Calculated properties

We ran r2SCAN on cubic Ni3Zr3N (Fd-3m, #227) and found that its net magnetisation is 0.00 μB per formula unit.
We ran r2SCAN on monoclinic Li2MgSiO4 (lithium magnesium orthosilicate) (P2/m, #10) and found that its net magnetisation is 0.00 μB per formula unit.
When orthorhombic MnB4 (manganese tetraboride) (Pnnm, #58) is calculated with r2SCAN, the net magnetisation is 0.00 μB per formula unit.
We ran r²SCAN+rVV10 on orthorhombic BaLi2Ge (Pmmn, #59) and found that its net magnetisation is 0.00 μB per formula unit.
When CoFe3PtNi (Pm) is calculated with LAK (remark: another spin order may be lower), the net magnetisation is 11.51 μB per formula unit.
When CoFePt2Ni4 (Pmmm) is calculated with SCAN (remark: another spin order may be lower), the net magnetisation is 9.33 μB per formula unit.
When CoNiCu (I4mm) is calculated with HISS (remark: another spin order may be lower), the net magnetisation is 2.84 μB per formula unit.
We ran v2-sregTM on rhombohedral Co3Ge2 (R-3m, #166) (remark: other calculations of this phase find no net moment) and found that its net magnetisation is 1.36 μB per formula unit.
When CrNi2Ir (Pmm2) is calculated with r2SCAN, the net magnetisation is 0.00 μB per formula unit.
When orthorhombic AgCuNi2C8N8 (Amm2, #38) is calculated with r²SCAN+rVV10 (remark: another spin order may be lower), the net magnetisation is 2.0 μB per formula unit.
When orthorhombic InSbO4 (indium antimonate) (Cmmm, #65) is calculated with r2SCAN, the net magnetisation is 0.00 μB per formula unit.
We ran r²SCAN+rVV10 on rhombohedral CrSe2 (chromium diselenide) (R3m, #160) and found that its net magnetisation is 0.00 μB per formula unit.